Computed values

We ran r2SCAN meta-GGA on Mn5Sb4 (P-6m2) and found that its E_above_hull is 102 meV per atom, its atomization energy per atom is 3.04 eV atom⁻¹, its density of states at the Fermi level is 0.59 per eV per atom, its γ_band is 12.51 mJ/(mol K²), its ρ is 6.80 g/cc and its formation energy E_f calculated with spin–orbit coupling (SOC) is -0.109 eV atom⁻¹.

We ran r2SCAN meta-GGA on La2Pd4CuSb3 (P-4m2) and found that its E_above_hull is 16 meV per atom, its atomization energy per atom is 4.47 eV atom⁻¹, its density of states at the Fermi level is 0.34 per eV per atom, its γ_band is 8.1 mJ/(mol K²), its ρ is 8.67 g/cc and its formation energy E_f calculated with spin–orbit coupling (SOC) is -0.889 eV atom⁻¹.

When monoclinic MnICl3 (P21/c, #14) is calculated with r²SCAN+U+rVV10, the E_above_hull is 94 meV per atom, the density of states at the Fermi level is 0.28 per eV per atom, the γ_band is 3.30 mJ/(mol K²), the ρ is 3.50 g/cc and the formation energy E_f calculated with spin–orbit coupling (SOC) is -0.974 eV atom⁻¹.

When monoclinic Ga2RhCoLa (P21/m, #11) is calculated with r2SCAN meta-GGA, the E_above_hull is 113 meV per atom, the atomization energy per atom is 4.54 eV atom⁻¹, the density of states at the Fermi level is 0.58 per eV per atom, the γ_band is 6.80 mJ/(mol K²) and the ρ is 8.11 g/cc.

When orthorhombic Sc2Te (Immm, #71) is calculated with r2SCAN meta-GGA, the E_above_hull is 54 meV per atom, the atomization energy per atom is 4.31 eV atom⁻¹, the density of states at the Fermi level is 0.56 per eV per atom, the γ_band is 3.99 mJ/(mol K²), the ρ is 4.98 g/cc and the formation energy E_f calculated with spin–orbit coupling (SOC) is -0.864 eV atom⁻¹.

When rhombohedral AlGa2Ni4Y (R-3m, #166) is calculated with r2SCAN meta-GGA, the E_above_hull is 88 meV per atom, the atomization energy per atom is 4.51 eV atom⁻¹, the density of states at the Fermi level is 0.37 per eV per atom, the γ_band is 7.04 mJ/(mol K²) and the ρ is 7.16 g/cc.

We ran r²SCAN+rVV10 on tetragonal VSiTe (P4/nmm, #129) and found that its E_above_hull is 150 meV per atom, its atomization energy per atom is 4.46 eV atom⁻¹, its density of states at the Fermi level is 0.63 per eV per atom, its γ_band is 4.47 mJ/(mol K²), its ρ is 5.95 g/cc and its formation energy E_f calculated with spin–orbit coupling (SOC) is -0.367 eV atom⁻¹.

When orthorhombic NiSi2P3 (Imm2, #44) is calculated with r2SCAN meta-GGA, the E_above_hull is 5 meV per atom, the atomization energy per atom is 4.34 eV atom⁻¹, the density of states at the Fermi level is 0.20 per eV per atom, the γ_band is 2.88 mJ/(mol K²) and the ρ is 3.35 g/cc.